Simulation summary

When FeNbF6 (#2) is calculated with GW (G₀W₀@r2SCAN), the energy separation between the spin-up and spin-down valence band maxima is 2.56 eV, the magnitude of the conduction-band-edge exchange splitting is 0.59 eV, the Z factor at the valence band edge is 0.51 and the renormalisation factor Z at the conduction-band minimum is 0.63. When calcite-type vanadium(III) borate is calculated with GW (G₀W₀@r2SCAN), the energy separation between the spin-up and spin-down valence band maxima is 2.98 eV, the magnitude of the conduction-band-edge exchange splitting is 1.33 eV, the Z factor at the valence band edge is 0.64 and the renormalisation factor Z at the conduction-band minimum is 0.64.